ZrAuGa in F-43m
functional: DFT-r2SCAN
E_form: -0.6 eV/atom